PBEsol gives C3 Hf1 Ta1 V1 (No. 156) a conventional cell volume of 63.76 Å³ and a number of atoms in the cell of 6.
r2SCAN+rVV10 predicts that C7 Sc5 W2 (No. 12) has a unit cell volume of 327.0 Å³ and a number of formula units Z of 2.
LDA predicts that Ge5 Hf1 N8 (No. 166) has a unit cell volume (hexagonal axes) of 435.4 Å³ and a number of formula units Z of 3.
r2SCAN+rVV10 gives C3H10Cl5Hg2N (No. 2) a unit cell volume (42 atoms) of 609.0 Å³ and a volume per atom of 14.50 Å³.
HSEsol predicts that Se2 Sn1 Ta1 (No. 194) has a unit cell volume of 180.9 Å³ and a number of formula units Z of 2.
PBEsol predicts that BaSrTi2O6 (Cm) has a volume of the conventional unit cell of 244.6 Å³ and a number of atoms in the cell of 20.
PBEsol predicts that Bi2 Cs1 In4 Li1 (No. 156) has a volume of the unit cell (8 atoms) of 258.6 Å³.
r2SCAN+rVV10 gives CuTiSbS4 (I-42d) a unit cell volume (112 atoms) of 2222 Å³.